compound  symmetry  case  method  remark  result
Heusler Cu$_{2}$TiIn(100) surface  Fm-3m, No. 225  top layer 2 Cu, then TiIn and, on the other side, top layer TiIn, then 2 Cu  r²SCAN  -  mean surface energy 1.78 J/m²; mean tensile surface stress averaged over directions 2.8 N/m
SrRuSb$_{2}$  P4/nmm, No. 129  -  r2SCAN+rVV10  -  unscreened plasma energy of free electrons 4.92 eV; least unscreened plasma energy over polarisations 0.89 eV; lowest plasmon 14.21 eV; plasmonic quality −ε1/ε2 at 633 nm 0.47; sunlight absorbed by an opaque piece 43 %; daylight through a 10 nm film 39 %
BaSr2CaPt  P4/mmm  -  r²SCAN  -  states at the Fermi level per eV per atom of its element (Ba 5d) 0.73; states at the Fermi level per eV per atom of its element (Sr 4d) 0.52; states at the Fermi level per eV per atom of its element (Ca 3d) 0.61; states at the Fermi level per eV per atom of its element (Pt 5d) 0.054
Nb2Pd  Fmmm  Mo substituting for Nb, 1 in 18  GGA-PBEsol  -  density of states within about 0.4 eV of the Fermi level 0.709 states/eV per atom
Cr$_{8}$NiPd  Cmmm, No. 65  -  GGA-PBEsol  doubtful  density of states within about 0.4 eV of the Fermi level 0.884 states/eV per atom; highest zone-centre vibration of the computed cell 342.8 cm⁻¹; largest spin moment on one atom 0.830 μB
Ga3BP4  Amm2  -  GGA-PBEsol  -  longitudinal speed of sound in a polycrystal 6.709 km/s; transverse speed of sound in a polycrystal 3.964 km/s; elastic Debye temperature 500.9 K
Y$_{2}$Cu$_{3}$Al  P6$_{3}$/mmc, No. 194  -  r²SCAN  -  resistivity times mean free path along worst axis 15.9 ×10⁻¹⁶ Ω m²
CaAg$_{2}$Bi$_{2}$  P2$_{1}$/m, No. 11  -  HSE06  -  calculated band gap 0.00 eV
Sb$_{3}$AlNAs$_{3}$  Cm, No. 8  under biaxial strain of +3% in the (001) plane, other dimensions fixed  GGA-PBEsol  without LO-TO splitting  top optical phonon 654 cm⁻¹
Cs2CoPd2Se4  Fmmm  -  r2SCAN+rVV10  -  nearest neighbours (Co–Se) 2.35 Å; nearest neighbours (Pd–Se) 2.47 Å; nearest neighbours (Cs–Se) 3.67 Å
Mg2Rh4In2B  I4/mmm  -  r²SCAN  -  mean Bader basin volume (Mg) 5.3 Å³; mean Bader basin volume (Rh) 20.3 Å³; mean Bader basin volume (In) 17.8 Å³; mean Bader basin volume (B) 8.5 Å³
RbTl(SH)$_{2}$  I4/m, No. 87  -  r²SCAN  -  mean Bader basin volume (Rb) 26.6 Å³; mean Bader basin volume (Tl) 32.2 Å³; mean Bader basin volume (H) 6.5 Å³; mean Bader basin volume (S) 31.0 Å³
CaIn$_{4}$Sn$_{4}$(411) surface  I4/mmm, No. 139  -  r²SCAN  -  work function 3.90 eV
Cs4AuH2Cl  P2/m  -  r2SCAN with spin–orbit coupling  -  valence spin splitting 0.00 meV; valence spin splitting coefficient α 0.00 eV Å; conduction spin splitting 0.00 meV; conduction spin splitting coefficient α 0.00 eV Å
AgZnIn$_{4}$  P4/mmm, No. 123  -  r²SCAN  -  elastic constant (C11) 77.9 GPa; elastic constant (C12) 38.0 GPa; elastic constant (C13) 43.2 GPa; elastic constant (C33) 72.9 GPa; elastic constant (C44) 21.2 GPa; elastic constant (C66) 15.1 GPa
Y$_{4}$Pt$_{3}$Ga(21-1) surface  Pm, No. 6  -  r²SCAN  -  surface energy 1.21 J/m²
rock salt indium(II) selenide  Fm-3m, No. 225  (001) biaxial strain, ε = +1.5%  PBEsol+SOC  doubtful: the k-mesh, or the interpolation on it, may be too coarse  energy relative to the unstrained cell 3.446 meV/atom; mean in-plane stress, positive in tension 1.183 GPa
TiRh5As  P4/mmm  -  r²SCAN  -  interband ε2 (0.5 eV) 50; interband ε2 (0.75 eV) 45; interband ε2 (1 eV) 41; interband ε2 (1.25 eV) 37; interband ε2 (1.5 eV) 25; interband ε2 (2 eV) 27
Fe$_{9}$Co$_{7}$  Pm-3m, No. 221  -  r²SCAN  -  rms displacement along one axis at 0 K (Fe) 0.037 Å; rms displacement along one axis at 0 K (Co) 0.037 Å
B2 Mn2 Rh5 Zn1  P4/mbm  -  r²SCAN  -  states at the Fermi level per eV per atom of its element (Mn 3d) 0.15; states at the Fermi level per eV per atom of its element (Rh 4d) 0.42; states at the Fermi level per eV per atom of its element (Zn 3d) 0.015; states at the Fermi level per eV per atom of its element (B 2p) 0.14
Sr$_{2}$VMoO$_{6}$  Fmm2, No. 42  -  r2SCAN+U  -  distance to the next valence band of its spin 0.00 eV
InAu$_{2}$Bi  Pmmn, No. 59  -  PET-OMat-S (machine-learned potential)  -  volume 24.7 Å³ per atom
Sm3CuSiS7  P63  -  HSE06  -  electronic permittivity 6.46; refractive index 2.54; birefringence 0.056; reflectance below the gap 0.189; electronic polarisability 38.8 Å³ per formula unit
LiPaPd2As2  P-3m1  -  r²SCAN  -  energy above hull 0.0 meV/atom; cohesive energy 4.53 eV/atom; density 9.63 g/cm³; formation energy with spin-orbit coupling -0.884 eV/atom
half-Heusler lithium zinc arsenide  F-43m, No. 216  pressurized to 4.5 GPa  GGA-PBEsol  -  lowest optical phonon at the zone centre (negative if imaginary) 204.9 cm⁻¹; birefringence (extraordinary less ordinary index) 0.000
Li2 Mo1 O6 U1  P1  -  r2SCAN+U  -  largest spin moment within a sphere 1.05 μB
MoCoAs  Pnma, No. 62  -  r²SCAN  -  states at the Fermi level 0.27 per eV per atom
Sc2VFe5B2  P4/mbm  -  r²SCAN  -  resistivity times mean free path along worst axis 78.4 ×10⁻¹⁶ Ω m²
K2HgSnSe4  I-42m  (100) surface, 12.0 Å film  HSE06  -  surface energy 0.17 J/m²
SrPtGe$_{2}$Si  I4mm, No. 107  -  r²SCAN  -  field gradient Vzz (Sr) 2.63 ×10²¹ V/m²; field gradient's asymmetry (Sr) 0.00; quadrupole coupling size (Sr) 19.4 MHz; highest NQR line (Sr) 3.23 MHz; field gradient Vzz (Ge) 10.1 ×10²¹ V/m²; field gradient's asymmetry (Ge) 0.57
Rb$_{2}$Mg$_{2}$PBi  P4mm, No. 99  using the K$_{2}$Mg$_{2}$PBi cell parameters  vdW-DF3-opt1  -  calculated smallest direct gap 0.871 eV
SrBe$_{6}$ON$_{4}$  C2/c, No. 15  -  r²SCAN  -  distance to the next valence band 0.00 eV